Computed values

Task: estimate the PBE result for SnCN$_2$ (space group R$\bar{3}$m).
Answer: unit-cell volume (hexagonal axes, Z = 3) 200.5 Å³